| Compound | Functional | Work of separation per unit area [J/m²] | Minimum atom–atom distance between film and substrate [Å] | Dipole potential step across the interface [eV] |
|---|---|---|---|---|
| cubic CaS(100) on cubic InP(110) | r2SCAN+rVV10 | 0.650 | 2.81 | -1.44 |